DFT results

tetragonal Ca2NiPd3As4 in P-4m2 by r²SCAN => abs(CQ) for Ni 1.14 MHz, maximum nickel nuclear quadrupole resonance (NQR) frequency 0.570 MHz
tetragonal RbSr2Cr2F11 in I4/mmm by r2SCAN+U => abs(CQ) for Sr 7.79 MHz, maximum strontium nuclear quadrupole resonance (NQR) frequency 1.30 MHz, chromium electric field gradient (Vzz) 0.49 ×10²¹ V/m², EFG asymmetry parameter η at the Cr site 0.00, abs(CQ) for Cr 1.79 MHz, maximum chromium nuclear quadrupole resonance (NQR) frequency 0.895 MHz
Ta4CoGe in P4/mcc by r²SCAN => abs(CQ) for Co 50.7 MHz, maximum cobalt nuclear quadrupole resonance (NQR) frequency 10.9 MHz, germanium electric field gradient (Vzz) 10.8 ×10²¹ V/m², EFG asymmetry parameter η at the Ge site 0.00, abs(CQ) for Ge 51.1 MHz, maximum germanium nuclear quadrupole resonance (NQR) frequency 8.52 MHz
rhombohedral Na4SrSb2 in R-3m by r2SCAN+rVV10 => abs(CQ) for Sb 27.0 MHz, maximum antimony nuclear quadrupole resonance (NQR) frequency 8.09 MHz
orthorhombic Ba2MnSbSe5 in Cmc2_1 by r2SCAN+rVV10 => abs(CQ) for Sb 184 MHz, maximum antimony nuclear quadrupole resonance (NQR) frequency 55.0 MHz
monoclinic CsRbSiTe3 in C2/m by r2SCAN+rVV10 => abs(CQ) for Rb 7.13 MHz, maximum rubidium nuclear quadrupole resonance (NQR) frequency 3.58 MHz, silicon electric field gradient (Vzz) -2.64 ×10²¹ V/m², EFG asymmetry parameter η at the Si site 0.72
rhombohedral SrNi2Sn in R-3m by r²SCAN => abs(CQ) for Ni 13.1 MHz, maximum nickel nuclear quadrupole resonance (NQR) frequency 6.53 MHz, tin electric field gradient (Vzz) 22.2 ×10²¹ V/m², EFG asymmetry parameter η at the Sn site 0.00
orthorhombic Ti4TaCo in Cmmm by r²SCAN => abs(CQ) for Co 31.2 MHz, maximum cobalt nuclear quadrupole resonance (NQR) frequency 6.23 MHz
tetragonal Ta4ZnGe in P4/mcc by r²SCAN => abs(CQ) for Zn 8.72 MHz, maximum zinc nuclear quadrupole resonance (NQR) frequency 2.62 MHz, germanium electric field gradient (Vzz) 12.2 ×10²¹ V/m², EFG asymmetry parameter η at the Ge site 0.00, abs(CQ) for Ge 58.0 MHz, maximum germanium nuclear quadrupole resonance (NQR) frequency 9.67 MHz
Tl3Mn2VTe6 in C2/m by r2SCAN+rVV10 => abs(CQ) for V 1.59 MHz, maximum vanadium nuclear quadrupole resonance (NQR) frequency 0.330 MHz
monoclinic Ba2Pt2Al in C2/c by r²SCAN => abs(CQ) for Al 5.04 MHz, maximum aluminum nuclear quadrupole resonance (NQR) frequency 1.41 MHz
tetragonal NiB in I4_1/amd by r²SCAN => abs(CQ) for B 0.641 MHz, maximum boron nuclear quadrupole resonance (NQR) frequency 0.332 MHz
hexagonal Ca2Cu3Ge in P6_3/mmc by r²SCAN => abs(CQ) for Cu 15.2 MHz, maximum copper nuclear quadrupole resonance (NQR) frequency 8.13 MHz, germanium electric field gradient (Vzz) 4.27 ×10²¹ V/m², EFG asymmetry parameter η at the Ge site 0.00, abs(CQ) for Ge 20.2 MHz, maximum germanium nuclear quadrupole resonance (NQR) frequency 3.37 MHz
monoclinic MnTiV4O12 in C2 by r2SCAN+U => abs(CQ) for Ti 13.6 MHz, maximum titanium nuclear quadrupole resonance (NQR) frequency 2.86 MHz
monoclinic TaNi2Te2S in P2_1/m by r2SCAN+rVV10 => abs(CQ) for S 13.7 MHz, maximum sulfur nuclear quadrupole resonance (NQR) frequency 7.03 MHz
monoclinic NbV2Pd8 in C2/m by r²SCAN => abs(CQ) for V 1.05 MHz, maximum vanadium nuclear quadrupole resonance (NQR) frequency 0.208 MHz